Calculated properties

Calculations on orthorhombic TiCdO<sub>3</sub> (space group Pnma) with mBEEF yield a unit cell volume of 222.2 Å³ and a number of atoms in the cell of 20.
With SevenNet-l3i5 (machine-learned potential), we obtain for Sr2HfFeO6 (space group Fm-3m) a unit cell volume of 521.3 Å³ and a number of atoms in the cell of 40.